Sn/In2AsP(001) Schottky junction
functional: r2SCAN with HSE06 band edges
remark: this method failed a lab check: a barrier's change between two contacts on one III–V crystal; this method failed a lab check: a barrier's change between two nitrides or other such compounds on Si or Ge
n-type Schottky barrier: -0.316 eV
p-type Schottky barrier: 1.07 eV